Simulation summary

## rhombohedral GePb3S4 (R-3m)
DFT-r2SCAN results
volume of the conventional unit cell (hexagonal axes): 596.3 Å³
number of atoms in the cell: 24

## hexagonal CFO3Y (P-62m)
DFT (LDA) results
volume of the unit cell (Z = 3): 185.3 Å³

## trigonal BaCaMg8Y2 (P3m1)
DFT-PBEsol results
volume of the conventional unit cell: 328.9 Å³
number of formula units Z: 1

## orthorhombic NO2Sc3 (Immm)
DFT-r2SCAN results
unit cell volume (12 atoms): 133.2 Å³
volume per atom: 11.10 Å³

## Mg7PtMo16O32 (Fmm2)
r2SCAN+U results
unit cell volume: 2733 Å³
number of atoms in the cell: 224

## rhombohedral CoFe4Ge2 (R-3m)
DFT-PBEsol results
unit cell volume (hexagonal axes): 239.5 Å³
number of atoms in the cell: 21

## trigonal AlMoSi (P3212)
DFT-PBEsol results
volume of the unit cell: 126.7 Å³
number of formula units Z: 3

## monoclinic CaSe2 (C2/c)
SOGGA11-X results
cell volume (Z = 4): 320.6 Å³
volume per atom: 26.72 Å³

## tetragonal Ag2HfPt (I4/mmm)
LAK results
cell volume: 146.8 Å³
number of atoms in the cell: 8

## tetragonal HfSbSc (P4/nmm)
DFT-r2SCAN results
unit cell volume: 137.0 Å³
number of atoms in the cell: 6

## tetragonal Cu6Gd2P5 (I4/mmm)
PBE+U results
cell volume: 405.3 Å³
number of atoms in the cell: 26
volume per atom: 15.59 Å³

## rhombohedral As2CrSc (R-3m)
DFT-r2SCAN results
unit cell volume (hexagonal axes, Z = 3): 222.1 Å³